First-principles data

HSE06 hybrid DFT predicts that Zn₄FePtScLa in Amm2 (remark: doubtful) has a volume of the conventional unit cell (Z = 2) of 302.2 Å³. r2SCAN meta-GGA predicts that AuY₈Se₄S₃ in R-3m has a unit-cell volume (hexagonal axes) of 1117 Å³ and a number of atoms in the cell of 48. optB88-vdW gives RuSi in P2₁/c a unit cell volume of 108.3 Å³, a number of formula units Z of 4 and a volume per atom of 13.54 Å³. optB86b-vdW predicts that scheelite WSrO₄ in I4₁/a has a unit cell volume of 351.8 Å³ and a number of atoms in the cell of 24. HSE12+SOC gives Ge3Pb2C3 in Fmm2 a conventional cell volume of 546.1 Å³, a number of atoms in the cell of 32 and a volume per atom of 17.07 Å³. GGA-PBEsol gives GaB₂ in P6/mmm a volume of the conventional unit cell (3 atoms) of 27.86 Å³. TM predicts that AuNb₂C in P6₃/mmc has a unit cell volume (Z = 2) of 117.9 Å³. SevenNet-l3i5 (machine-learned potential) predicts that SbTlF6 in R-3 has a unit cell volume (hexagonal axes) of 551.9 Å³ and a number of atoms in the cell of 24. PBE+U gives RbS₂VO₇ in P1 a unit cell volume (Z = 2) of 346.9 Å³ and a volume per atom of 15.77 Å³. r2SCAN meta-GGA gives Zn₃Cu₅ in P4/mmm a unit cell volume of 97.52 Å³ and a number of atoms in the cell of 8. r2SCAN+rVV10 predicts that InLiKCl₃ in P2₁/m has a unit cell volume of 339.8 Å³, a number of atoms in the cell of 12 and a volume per atom of 28.32 Å³. r2SCAN+U predicts that Ag2HfVO5 in C2/c has a unit-cell volume of 991.4 Å³, a number of formula units Z of 8 and a volume per atom of 13.77 Å³. PET-OMAD-S+D3(BJ) (machine-learned potential) predicts that C₁₆H₈F₆O₆S₂ in P-1 has a cell volume V (38 atoms) of 429.3 Å³ and a volume per atom of 11.30 Å³. rev-vdW-DF2 gives FeAuIBr₃ in P1 a unit cell volume of 186.2 Å³ and a number of atoms in the cell of 6. r2SCAN+U gives VO2 in C2/c a unit cell volume of 286.3 Å³ and a number of atoms in the cell of 24. BEEF-vdW predicts that ZnIr₂Sc₄ in R-3m has a unit cell volume (hexagonal axes) of 407.0 Å³ and a number of atoms in the cell of 21. r2SCAN meta-GGA predicts that Pb₂Ba in P-3m1 has a volume of the conventional unit cell of 114.0 Å³ and a number of formula units Z of 1. r2SCAN meta-GGA gives Ca8Ir2Cu in Cm a unit cell volume (22 atoms) of 649.2 Å³. HSE06 hybrid DFT gives HgCd2ZnSb4 in I212121 a volume of the conventional unit cell of 1296 Å³ and a number of atoms in the cell of 32. SevenNet-l3i5 (machine-learned potential) predicts that NiCoFeMn in Pmmm (remark: doubtful: it relaxed to a cell whose proportions differ from the given one's by over 8%) has a cell volume of 45.16 Å³, a number of atoms in the cell of 4 and a volume per atom of 11.29 Å³. r2SCAN meta-GGA predicts that HfMgTeO₆ in P-31c has a unit-cell volume of 214.4 Å³ and a number of atoms in the cell of 18. HSE06 hybrid DFT gives FeSO₄ in Pmn2₁ (remark: not the ground state) a unit cell volume (Z = 2) of 135.8 Å³. GFN1-xTB (tight binding) predicts that AlGa₂InP₂As₂ in Pm has a conventional cell volume of 184.9 Å³ and a number of atoms in the cell of 8. GGA-PBE predicts that Ti₃HfSi₈ in Amm2 has a volume of the conventional unit cell of 357.1 Å³ and a number of atoms in the cell of 24. GGA-PBE gives cubic TiBaO₃ in Pm-3m a conventional cell volume of 64.95 Å³ and a number of formula units Z of 1. r2SCAN+rVV10 predicts that Pb₆Te₅ in C2/m has a volume of the unit cell (22 atoms) of 765.8 Å³ and a volume per atom of 34.81 Å³. r2SCAN+U gives AlMn₇Ba₂₄O₄₀ in I-4m2 a unit cell volume (Z = 2) of 2490 Å³. MS2 predicts that zinc blende SnC has a volume of the unit cell of 127.7 Å³ and a number of atoms in the cell of 8. HSE06 hybrid DFT predicts that GaAl₃Co₂Ir₄Hf₂Ti₄ in Fmm2 has a cell volume V (64 atoms) of 944.0 Å³. r2SCAN meta-GGA gives Y5RhAu9 in I4 a unit cell volume (30 atoms) of 618.6 Å³ and a volume per atom of 20.62 Å³. GGA-PBEsol gives CuNi₂Zr in I4/mmm a cell volume V of 104.5 Å³ and a number of atoms in the cell of 8. PET-OMAD-S (machine-learned potential) predicts that Al₃GaN₃As in Pm has a cell volume V (8 atoms) of 104.9 Å³ and a volume per atom of 13.11 Å³.